Computed values

1. SnS with 10^20 sodium dopant atoms per cubic centimetre, synthesized at 700 °C with the anion share set to 1: VASP (PBEsol with hybrid band edges) log₁₀ of the valence-band hole concentration in cm⁻³ 20.08, log₁₀ of the solubility C_sol in cm⁻³ 20.55, chemical potential excess over saturation -0.258 eV